10H-ZnS, Cu at the Zn position, 2b site (1/3, 2/3, 0.4), under the growth conditions most favorable for the defect by r2SCAN with HSE06 band edges => formation energy with Fermi level in mid gap 0.04 eV
B11 ZrAg (P4/nmm) by r2SCAN meta-GGA => elastic constant (C11) 160 GPa, elastic constant (C12) 51.3 GPa, elastic constant (C13) 88.5 GPa, elastic constant (C33) 123 GPa, elastic constant (C44) 57.1 GPa, elastic constant (C66) 24.5 GPa